Calculated properties

| formula | symmetry | theory | remark | result |
|---|---|---|---|---|
| Au₆CdZrSe₄S₂ | P1, triclinic | PBEsol | - | volume of the conventional unit cell (14 atoms) 328.4 Å³; volume per atom 23.46 Å³ |
| Sr₃Co₂O₆ | Ccce, orthorhombic | r²SCAN+U | - | conventional cell volume 603.2 Å³; number of atoms in the cell 44 |
| half-Heusler TiPtGe | F-43m | r2SCAN | - | cell volume V (12 atoms) 210.4 Å³; volume per atom 17.53 Å³ |
| MgPb₃SnTe₅ | R3m, rhombohedral | PET-OMAD-S (machine-learned potential) | - | volume of the unit cell (hexagonal axes) 942.1 Å³; number of atoms in the cell 30 |
| CoRu₃Si₈ | Pm3̄m, cubic | PBE | - | volume of the unit cell 175.5 Å³; number of formula units Z 1 |
| ZnIn₂SnO₆ | R3̄, rhombohedral | SCAN+rVV10 | - | unit cell volume (hexagonal axes) 367.5 Å³; number of atoms in the cell 30 |
| TiVB₄ | Immm, orthorhombic | r2SCAN | - | unit cell volume 97.44 Å³; number of formula units Z 2; volume per atom 8.120 Å³ |
| B-type scandium sesquioxide | C2/m, monoclinic | PET-OMat-S (machine-learned potential) | - | unit cell volume (Z = 6) 340.8 Å³; volume per atom 11.36 Å³ |
| Sr₆Ni | Cmcm, orthorhombic | PBEsol | - | unit cell volume 1232 Å³; number of formula units Z 4 |
| Cs₃CaF₅ | Immm, orthorhombic | r2SCAN | - | volume of the unit cell (18 atoms) 414.2 Å³ |
| MnFe₂Ni₃ | C2/m, monoclinic | MACE-MPA-0 (machine-learned potential) | - | unit cell volume (Z = 2) 137.3 Å³; volume per atom 11.44 Å³ |
| Zn₃BiI₃ | Pm, monoclinic | r2SCAN | - | cell volume V (7 atoms) 249.1 Å³ |
| HfTi5W2Zn4 | I4/mmm | HSEsol | - | unit cell volume 377.8 Å³; number of atoms in the cell 24 |
| SrYCu₂ | Amm2, orthorhombic | r2SCAN | - | unit-cell volume (Z = 2) 201.8 Å³; volume per atom 25.22 Å³ |
| rock-salt yttrium monoarsenide | - | PET-MAD-S 1.6 (machine-learned potential) | - | unit-cell volume (Z = 4) 197.2 Å³ |
| Heusler ScPd2Sn | Fm-3m | PBE | - | unit cell volume 286.2 Å³; number of formula units Z 4 |
| rutile-type zirconium(IV) oxide | P4₂/mnm, tetragonal | rigid-ion Morse (force field) | - | unit-cell volume 76.77 Å³; number of formula units Z 2 |
| chalcopyrite BeSnAs2 | I-42d | r²SCANh | - | unit cell volume 353.6 Å³; number of atoms in the cell 16 |
| LiAg₂CuCl₄ | Pmn2₁, orthorhombic | r2SCAN | - | unit-cell volume 366.6 Å³; number of atoms in the cell 16 |
| Sr₇Cu₁₆VSi₈Se₃₂ | P1, triclinic | r²SCANh | - | unit cell volume (64 atoms) 1495 Å³ |
| hexagonal zinc telluride | P6₃mc, hexagonal | Stillinger-Weber (force field) | - | unit cell volume 113.5 Å³; number of formula units Z 2; volume per atom 28.39 Å³ |
| MoGeSi | I4mm, tetragonal | MACE-MPA-0 (machine-learned potential) | - | cell volume V (Z = 2) 86.86 Å³ |
| zirconium monosilicide | Cmcm, orthorhombic | PET-MAD-S 1.6 (machine-learned potential) | - | cell volume V 163.0 Å³; number of formula units Z 4 |
| cesium trifluorostannate | Pnma, orthorhombic | PBEsol | doubtful: this method may have relaxed the cell to another structure than the given one | cell volume 439.4 Å³; number of formula units Z 4 |